First-principles data

With DFT-r2SCAN, we obtain for Hf3VC2Si2 (space group P3m1) (remark: another spin order may be lower) a total spin moment per formula unit of 0.74 μB.